Simulation summary

KVAsI6 (P312) by r2SCAN+SOC => orbital moments (spins along [120], V) 0.011 μB
potassium silver fluoride (K3AgF7) (Cm) by r2SCAN+SOC => orbital moments (spins along [−0.48 0 1], Ag) 0.004 μB, orbital moments (spins along b, Ag) 0.068 μB